Computed values

We ran PET-OMat-S (machine-learned potential) on aluminum (Al) (Fm-3m, No. 225) and found that its volume of the conventional unit cell is 65.71 Å³ and its number of atoms in the cell is 4.
When SrC2N2Se2 (C2/c) is calculated with r2SCAN meta-GGA, the volume of the conventional unit cell is 584.5 Å³ and the number of formula units Z is 4.
When Sr2Sn4Te5S (C2/m, No. 12) is calculated with MACE-MPA-0 (machine-learned potential), the unit cell volume is 800.4 Å³ and the number of formula units Z is 2.
When orthorhombic palladium diselenide (Pbca, No. 61) is calculated with rVV10, the unit cell volume is 268.7 Å³, the number of formula units Z is 4 and the volume per atom is 22.39 Å³.
We ran r2SCAN meta-GGA on Ca2Pt2GaSn3 (Cm, No. 8) and found that its volume of the conventional unit cell is 350.1 Å³ and its number of formula units Z is 2.
When BeAl2S4 (Fd-3m) is calculated with r2SCAN+rVV10, the cell volume (Z = 8) is 914.5 Å³.
We ran rigid-ion Morse (force field) on BaCaZr2O6 (Cmmm) and found that its conventional cell volume is 283.9 Å³, its number of atoms in the cell is 20 and its volume per atom is 14.20 Å³.
We ran r2SCAN meta-GGA on Ca4GaSb (P4/mmm) and found that its unit cell volume is 202.0 Å³, its number of atoms in the cell is 6 and its volume per atom is 33.66 Å³.
When Rb2VF2Cl4 (C2/m, No. 12) is calculated with HSE06 hybrid DFT, the unit cell volume is 485.8 Å³ and the number of formula units Z is 2.
We ran r2SCAN meta-GGA on LaMnNi2 (R-3m, No. 166) and found that its unit cell volume (hexagonal axes, 36 atoms) is 589.0 Å³ and its volume per atom is 16.36 Å³.
When BaSnZrTiO6 (P4mm) is calculated with AM05, the volume of the unit cell is 138.9 Å³ and the number of formula units Z is 1.
We ran AM05 on KRbAg2O4 (Amm2, No. 38) and found that its unit cell volume (16 atoms) is 324.8 Å³ and its volume per atom is 20.30 Å³.
When K2AgRhH6 (P-3m1, No. 164) is calculated with r2SCAN meta-GGA, the volume of the conventional unit cell is 150.3 Å³, the number of atoms in the cell is 10 and the volume per atom is 15.03 Å³.
When SrTaO2N (Pmc21) is calculated with r2SCANh, the unit cell volume (10 atoms) is 131.6 Å³.
When C10H9BrClNO2 (P21, No. 4) is calculated with r2SCAN+D3(BJ), the unit cell volume (48 atoms) is 502.1 Å³.
When CaMgPd6 (P4/mmm, No. 123) is calculated with r2SCAN meta-GGA, the volume of the conventional unit cell (Z = 1) is 129.1 Å³ and the volume per atom is 16.14 Å³.
When NaSbHf2O6 (I-42m, No. 121) is calculated with MACE-MPA-0 (machine-learned potential), the conventional cell volume is 265.7 Å³, the number of formula units Z is 2 and the volume per atom is 13.28 Å³.
When Ta2VRh (P4/mmm) is calculated with AM05, the unit cell volume is 61.49 Å³ and the number of formula units Z is 1.
When DyBiOS2 (P4/nmm, No. 129) is calculated with r2SCAN meta-GGA, the cell volume (Z = 2) is 214.8 Å³.
We ran PET-OMat-S (machine-learned potential) on CuPd3Au2Sn8 (Pm, No. 6) and found that its unit cell volume is 314.8 Å³ and its number of formula units Z is 1.
When Ru8Si3Ge9 (P1, No. 1) is calculated with GGA-PBEsol, the unit cell volume (20 atoms) is 293.7 Å³.
We ran GGA-PBEsol on WMoN2 (P3m1) and found that its unit cell volume is 46.09 Å³ and its number of formula units Z is 1.
When SnSi6 (C2/m, No. 12) is calculated with r2SCAN meta-GGA, the unit-cell volume is 1864 Å³ and the number of formula units Z is 12.
When pyrargyrite Ag3SbS3 (R3c) is calculated with r2SCAN+rVV10, the unit cell volume (hexagonal axes) is 920.2 Å³ and the number of atoms in the cell is 42.